First-principles data

Task: estimate the a search for surface states (r2SCAN) result for AlSiCN (Pmn2_1) (remark: may differ on a face or cut of like energy).
Answer: theoretical surface band gap 1.82 eV